Crystal  Space group  Case  Theory  Result
Ba6SrYb2Al6O18  R-3m  -  r2SCAN, harmonic  lowest optical phonon at Γ (negative if imaginary) by r2SCAN 43 cm⁻¹; highest phonon at Γ without the LO shift by r2SCAN 908 cm⁻¹; lowest phonon among the waves that double the cell (negative if imaginary) by r2SCAN 45 cm⁻¹; most imaginary phonon (negative, or 0 if there is none) by r2SCAN 0 cm⁻¹; top of the phonon spectrum by r2SCAN 917 cm⁻¹; mean phonon frequency by r2SCAN 333 cm⁻¹
KSbB2O6  Cc  -  r2SCAN, harmonic  lowest optical phonon at Γ (negative if imaginary) by r2SCAN 70 cm⁻¹; highest phonon at Γ without the LO shift by r2SCAN 1413 cm⁻¹; lowest phonon among the waves that double the cell (negative if imaginary) by r2SCAN 28 cm⁻¹; most imaginary phonon (negative, or 0 if there is none) by r2SCAN 0 cm⁻¹; top of the phonon spectrum by r2SCAN 1507 cm⁻¹; mean phonon frequency by r2SCAN 526 cm⁻¹
CaZn  Pm-3m  -  r2SCAN, harmonic  lowest optical phonon at Γ (negative if imaginary) by r2SCAN 164 cm⁻¹; highest phonon at Γ without the LO shift by r2SCAN 164 cm⁻¹; lowest phonon among the waves that double the cell (negative if imaginary) by r2SCAN 47 cm⁻¹; most imaginary phonon (negative, or 0 if there is none) by r2SCAN 0 cm⁻¹; top of the phonon spectrum by r2SCAN 198 cm⁻¹; mean phonon frequency by r2SCAN 122 cm⁻¹
Ho2PoS2  Immm  element: Po  r2SCAN+rVV10, harmonic  lowest optical phonon at Γ (negative if imaginary) by r2SCAN 24 cm⁻¹; highest phonon at Γ without the LO shift by r2SCAN 317 cm⁻¹; lowest phonon among the waves that double the cell (negative if imaginary) by r2SCAN -5 cm⁻¹; most imaginary phonon (negative, or 0 if there is none) by r2SCAN -5 cm⁻¹; top of the phonon spectrum by r2SCAN 347 cm⁻¹